First-principles data

crystal	symmetry	functional	remark	result
δ′-SrSiO3	P21/c	r2SCAN	-	phonon cut-off frequency ν_max 1096 cm-1; maximum ωLO(Γ) 1096 cm-1; mean phonon frequency 433 cm-1; Debye temperature θD from the average phonon frequency 830 K; max. phononic bandgap width 123 cm-1; zero-point vibrational energy (ZPVE) 80.5 meV/atom
UO2(O2)·4H2O	C2/c	r2SCAN+rVV10	-	phonon cut-off frequency ν_max 3555 cm-1; maximum ωLO(Γ) 3555 cm-1; mean phonon frequency 989 cm-1; Debye temperature θD from the average phonon frequency 1898 K; max. phononic bandgap width 1419 cm-1; zero-point vibrational energy (ZPVE) 184.0 meV/atom
Sr7Bi3O2	I4/mmm	r2SCAN+rVV10	-	phonon cut-off frequency ν_max 355 cm-1; mean phonon frequency 127 cm-1; Debye temperature θD from the average phonon frequency 244 K; max. phononic bandgap width 26 cm-1; zero-point vibrational energy (ZPVE) 23.7 meV/atom; cv at 298 K 0.225 J/g·K
CdHgSe2	R3m	r2SCAN+rVV10	may be too low, without LO-TO splitting	phonon cut-off frequency ν_max 194 cm-1
SnAl2Sr3O9	P-3m1	r2SCAN	may be too low, without LO-TO splitting	phonon cut-off frequency ν_max 785 cm-1
CuCa2F8	C2/m	r2SCAN	has imaginary modes; may be too low, without LO-TO splitting	phonon cut-off frequency ν_max 709 cm-1
half-Heusler PtMnSb	-	r2SCAN	-	phonon cut-off frequency ν_max 202 cm-1; mean phonon frequency 138 cm-1; Debye temperature θD from the average phonon frequency 264 K; max. phononic bandgap width 9 cm-1; zero-point vibrational energy (ZPVE) 25.6 meV/atom; cv at 298 K 0.193 J/g·K
La2TeS2	Immm	r2SCAN+rVV10	-	phonon cut-off frequency ν_max 325 cm-1; maximum ωLO(Γ) 325 cm-1; mean phonon frequency 146 cm-1; Debye temperature θD from the average phonon frequency 279 K; max. phononic bandgap width 9 cm-1; zero-point vibrational energy (ZPVE) 27.1 meV/atom
Al2InF9	P321	r2SCAN	-	phonon cut-off frequency ν_max 759 cm-1; maximum ωLO(Γ) 759 cm-1; mean phonon frequency 345 cm-1; Debye temperature θD from the average phonon frequency 661 K; max. phononic bandgap width 15 cm-1; zero-point vibrational energy (ZPVE) 64.1 meV/atom
Ho2Te4O11	C2/c	r2SCAN	-	phonon cut-off frequency ν_max 817 cm-1; maximum ωLO(Γ) 817 cm-1; mean phonon frequency 329 cm-1; Debye temperature θD from the average phonon frequency 632 K; max. phononic bandgap width 71 cm-1; zero-point vibrational energy (ZPVE) 61.3 meV/atom
PtBa4O6	R-3c	r2SCAN	-	phonon cut-off frequency ν_max 522 cm-1; maximum ωLO(Γ) 522 cm-1; mean phonon frequency 246 cm-1; Debye temperature θD from the average phonon frequency 471 K; max. phononic bandgap width 17 cm-1; zero-point vibrational energy (ZPVE) 45.7 meV/atom
Ti3MgN	Pm-3m	r2SCAN	-	phonon cut-off frequency ν_max 602 cm-1; mean phonon frequency 292 cm-1; Debye temperature θD from the average phonon frequency 559 K; max. phononic bandgap width 167 cm-1; zero-point vibrational energy (ZPVE) 54.2 meV/atom; cv at 298 K 0.572 J/g·K
AgHg2AlSe4	I-42m	r2SCAN+rVV10	-	phonon cut-off frequency ν_max 364 cm-1; maximum ωLO(Γ) 361 cm-1
Ca3SnSe4	P4/mmm	r2SCAN+rVV10	-	phonon cut-off frequency ν_max 252 cm-1; maximum ωLO(Γ) 252 cm-1; mean phonon frequency 136 cm-1; Debye temperature θD from the average phonon frequency 260 K; max. phononic bandgap width 0 cm-1; zero-point vibrational energy (ZPVE) 25.2 meV/atom
GdCu2O4	C2/c	r2SCAN	-	phonon cut-off frequency ν_max 647 cm-1; mean phonon frequency 340 cm-1; Debye temperature θD from the average phonon frequency 653 K; max. phononic bandgap width 0 cm-1; zero-point vibrational energy (ZPVE) 63.3 meV/atom; cv at 298 K 0.392 J/g·K
BaY3(BO3)4	R32	r2SCAN	may be too low, without LO-TO splitting	phonon cut-off frequency ν_max 1290 cm-1
BiTlS2	R-3m	r2SCAN+rVV10	-	phonon cut-off frequency ν_max 249 cm-1; mean phonon frequency 118 cm-1; Debye temperature θD from the average phonon frequency 226 K; max. phononic bandgap width 0 cm-1; zero-point vibrational energy (ZPVE) 21.9 meV/atom; cv at 298 K 0.202 J/g·K
ScPO4	P6_3mc	r2SCAN	-	phonon cut-off frequency ν_max 1206 cm-1; mean phonon frequency 478 cm-1; Debye temperature θD from the average phonon frequency 918 K; max. phononic bandgap width 374 cm-1; zero-point vibrational energy (ZPVE) 89.0 meV/atom; cv at 298 K 0.706 J/g·K
Cu3Au-type Ir3Zr	-	r2SCAN	-	phonon cut-off frequency ν_max 225 cm-1; mean phonon frequency 150 cm-1; Debye temperature θD from the average phonon frequency 289 K; max. phononic bandgap width 7 cm-1; zero-point vibrational energy (ZPVE) 28.0 meV/atom; cv at 298 K 0.143 J/g·K
VMgBiO5	P2_1/c	r2SCAN	-	phonon cut-off frequency ν_max 926 cm-1; maximum ωLO(Γ) 926 cm-1; mean phonon frequency 369 cm-1; Debye temperature θD from the average phonon frequency 707 K; max. phononic bandgap width 165 cm-1; zero-point vibrational energy (ZPVE) 68.6 meV/atom
GaHf3C	Cmcm	r2SCAN	-	phonon cut-off frequency ν_max 597 cm-1; mean phonon frequency 222 cm-1; Debye temperature θD from the average phonon frequency 425 K; max. phononic bandgap width 300 cm-1; zero-point vibrational energy (ZPVE) 41.2 meV/atom; cv at 298 K 0.178 J/g·K
BaAu2SiSe3S	P1	r2SCAN+rVV10	-	phonon cut-off frequency ν_max 497 cm-1; maximum ωLO(Γ) 497 cm-1; mean phonon frequency 160 cm-1; Debye temperature θD from the average phonon frequency 307 K; max. phononic bandgap width 77 cm-1; zero-point vibrational energy (ZPVE) 29.8 meV/atom